Computed values

Sr2AgAs (Fm-3m)
functional: MS2
unit-cell volume (16 atoms): 447.8 Å³
volume per atom: 27.99 Å³